First-principles data

r²SCAN predicts that OSc₃Ti in Pm3̄m, no. 221 (remark: not the ground state) has a calculated density of 3.690 g/cm³, a mean NN distance of 2.421 Å, a lattice constant a of 4.472 Å and a mean bond length between the Ti site and its 12 nearest neighbours of 3.162 Å. r2SCAN+D3(BJ) predicts that PdNb2S4Se2 in C2/m has a calculated density of 5.304 g/cm³, a mean NN distance of 2.425 Å, a lattice constant a of 12.14 Å, a cell length b of 3.301 Å, a lattice parameter c of 9.951 Å and an angle between the a and c axes of the conventional cell of 114.8 °. r²SCAN predicts that LiAgAl2Se3Te in P1 has a calculated density of 4.354 g/cm³, a mean NN distance of 2.480 Å, a lattice constant a of 5.992 Å, a cell length b of 6.119 Å, a lattice parameter c of 6.935 Å and an average distance from Li to its 4 nearest neighbors of 2.624 Å. r²SCAN predicts that MoNbTi₂ in Imm2, no. 44 has a calculated density of 7.07 g/cm³, an energy above the convex hull of competing phases of 88 meV per atom, an atomization energy per atom of 5.34 eV per atom and a density of states at the Fermi level of 1.49 per eV per atom. HSE06 predicts that NO₂ScZr in Imma, no. 74 has a calculated density of 4.908 g/cm³, a mean NN distance of 2.054 Å, a lattice constant a of 5.655 Å, a cell length b of 8.109 Å, a lattice parameter c of 5.377 Å and a mean bond length between the Zr site and its 6 nearest neighbours of 2.121 Å. r²SCAN gives AlHfMn₈Ti₆ in Pm3̄m, no. 221 a calculated density of 6.49 g/cm³, an atomization energy per atom of 4.12 eV per atom and a density of states at the Fermi level of 1.46 per eV per atom. r²SCAN gives Cu3SiO3 in P21 a calculated density of 5.12 g/cm³, an energy above the convex hull of competing phases of 78 meV per atom, an atomization energy per atom of 4.99 eV per atom and a density of states at the Fermi level of 0.07 per eV per atom. PBEsol gives Ca₂Ga₇Pd in P4̄m2, no. 115 a calculated density of 5.91 g/cm³, an energy above the convex hull of competing phases of 32 meV per atom and a density of states at the Fermi level of 0.31 per eV per atom. r2SCAN+rVV10 gives Y2Zr2O4NI3 in P21/m a calculated density of 5.50 g/cm³ and an atomization energy per atom of 6.25 eV per atom. a learned potential gives amorphous Ge23Sb11Te66 a mass density (ρ) of 5.557 g/cm³, a number density of atoms of 29.276 atoms/nm³ and a mean coordination number (MCN) of 2.852. r²SCAN predicts that AgBa₂Ge₄In₃ in P4̄m2, no. 115 has a calculated density of 6.52 g/cm³. r²SCAN predicts that CaZnZr in I4/mmm, no. 139 (remark: elastically unstable) has a calculated density of 4.36 g/cm³. r2SCAN+U gives Cu₂FeO₇Rh₃ in P6₃/mmc, no. 194 a calculated density of 6.72 g/cm³ and an energy above the convex hull of competing phases of 27 meV per atom. r²SCAN predicts that C₅CrMoSi₃ in R3m, no. 160 has a calculated density of 4.380 g/cm³, a mean NN distance of 1.908 Å, a lattice constant a of 3.109 Å, a lattice parameter c of 39.72 Å and a mean bond length between the Cr site and its 4 nearest neighbours of 1.949 Å. r²SCAN gives Y2Mo2C3 in C2/m a calculated density of 6.49 g/cm³, an energy above the convex hull of competing phases of -58 meV per atom, an atomization energy per atom of 6.50 eV per atom and a density of states at the Fermi level of 0.22 per eV per atom. r2SCAN+rVV10 gives amorphous Al₀.₅₂B₀.₂₅Si₀.₂₃O₁.₆₁₅ (remark: a learned potential made the glass) a mass density (ρ) of 2.524 g/cm³, a Young's modulus of 88.3 GPa, a mean cationic coordination number ⟨CN⟩ of 4.00, an average distance between bonded atoms of 1.674 Å and a formation energy per atom (E_form) of -2.94 eV per atom. r²SCAN predicts that Heusler Pd2MnGe in Fm-3m has a calculated density of 9.55 g/cm³, an energy above the convex hull of competing phases of 63 meV per atom, an atomization energy per atom of 4.25 eV per atom and a density of states at the Fermi level of 0.41 per eV per atom. r²SCAN gives CPt₄Ta₃ in P4mm, no. 99 a calculated density of 18.54 g/cm³, an energy above the convex hull of competing phases of 65 meV per atom, an atomization energy per atom of 7.49 eV per atom and a density of states at the Fermi level of 0.36 per eV per atom. r²SCAN gives As₁₆B₂Be₃Ga₈GeSi₂ in P4̄, no. 81 a calculated density of 4.99 g/cm³ and an atomization energy per atom of 3.60 eV per atom. a learned potential gives amorphous SiTaMgAlOxNy (Si:Ta:Mg:Al = 57:20:15:8, O:N = 74:26) a mass density (ρ) of 3.884 g/cm³, a number density of atoms of 74.792 atoms/nm³ and a mean cationic coordination number of 4.356. r²SCAN predicts that TbTi4N6 in Cmcm has a calculated density of 6.23 g/cm³, an energy above the convex hull of competing phases of -34 meV per atom and a density of states at the Fermi level of 0.16 per eV per atom. r²SCAN predicts that TbThNi2 in Amm2 has a calculated density of 10.25 g/cm³, an energy above the convex hull of competing phases of -17 meV per atom and a density of states at the Fermi level of 0.88 per eV per atom. r2SCAN+rVV10 predicts that Ag₄P₃ in C2/m, no. 12 (non-spin-polarized) has a calculated density of 6.89 g/cm³, an atomization energy per atom of 3.32 eV per atom and a density of states at the Fermi level of 0.095 per eV per atom. r²SCAN predicts that ErSc4SbAs4 in I4/m has a calculated density of 5.74 g/cm³, an energy above the convex hull of competing phases of 52 meV per atom and a density of states at the Fermi level of 0.11 per eV per atom. r²SCAN gives AgHgO₄V in Pnma, no. 62 a calculated density of 7.05 g/cm³ and an atomization energy per atom of 4.20 eV per atom. r²SCAN predicts that B₂CeOs₂Rh in Cmmm, no. 65 has a calculated density of 13.34 g/cm³, an energy above the convex hull of competing phases of 19 meV per atom, an atomization energy per atom of 6.88 eV per atom and a density of states at the Fermi level of 0.78 per eV per atom. HSE06 predicts that CdNNa₂₁O₃₇Zr₁₂ in Pm, no. 6 has a calculated density of 4.15 g/cm³. r²SCAN predicts that RbSc3In3(NO2)F20 in P-1 has a calculated density of 3.58 g/cm³, an energy above the convex hull of competing phases of 17 meV per atom and an atomization energy per atom of 4.69 eV per atom. PBEsol gives ordered In₀.₅Ga₀.₅Pb in P4/nmm, no. 129 a calculated density of 9.33 g/cm³, an energy above the convex hull of competing phases of 56 meV per atom and a density of states at the Fermi level of 0.52 per eV per atom. r2SCAN+rVV10 predicts that Laves phase CsBi2 in Fd-3m has a calculated density of 8.00 g/cm³, an atomization energy per atom of 2.33 eV per atom and a density of states at the Fermi level of 0.43 per eV per atom. PBEsol predicts that MgNi₂Sb in Fm3̄m, no. 225 has a calculated density of 7.73 g/cm³, an energy above the convex hull of competing phases of 70 meV per atom and a density of states at the Fermi level of 0.41 per eV per atom. r²SCAN predicts that Zr2TiN4 in Pca21 (no spin) has a calculated density of 5.98 g/cm³ and an atomization energy per atom of 6.76 eV per atom.